We ran r2SCAN+U on triclinic sodium molybdenum oxide (NaMoO3) (No. 2) and found that its volume of the conventional unit cell is 127.4 Å³ and its number of atoms in the cell is 10.
When tetragonal Hg2SeS (No. 115) is calculated with DFT (LDA), the volume of the unit cell is 103.2 Å³ and the number of formula units Z is 1.
We ran DFT-PBE on trigonal lanthanum titanium trioxide (No. 164) and found that its volume of the unit cell (10 atoms) is 133.7 Å³.
When Al3N2Sb (P3m1) is calculated with PET-MAD-S 1.6 (machine-learned potential), the volume of the conventional unit cell is 93.30 Å³ and the number of atoms in the cell is 6.
We ran DFT-PBEsol on trigonal Au-Pd-In-Sn compound AuPd2InSn4 (No. 164) and found that its conventional cell volume (8 atoms) is 178.2 Å³.
We ran vdW-DF3-opt2 on hexagonal V-In compound V3In (No. 194) and found that its cell volume V (8 atoms) is 122.1 Å³.
We ran DFT-PBE on triclinic aluminum indium gallium arsenide (AlIn7Ga4As12) (No. 1) and found that its unit-cell volume (24 atoms) is 649.3 Å³.
When cubic TiNb3CN3 (No. 221) is calculated with DFT (LDA) (remark: doubtful: the pseudopotential, basis or grid may have caused an error), the volume of the conventional unit cell is 83.21 Å³ and the number of formula units Z is 1.
We ran r2SCAN+rVV10 on monoclinic SnPbSi2O8 (No. 12) and found that its unit cell volume (24 atoms) is 244.8 Å³.
We ran DFT-PBEsol on CuAu-type InGaP2 and found that its conventional cell volume is 90.52 Å³, its number of formula units Z is 1 and its volume per atom is 22.63 Å³.
When monoclinic In5P3AsSb (No. 8) is calculated with PET-MAD-S 1.6 (machine-learned potential), the volume of the conventional unit cell is 557.7 Å³ and the number of formula units Z is 2.
We ran optB88-vdW on tetragonal TaPO5 (No. 129) and found that its unit cell volume (Z = 2) is 168.0 Å³.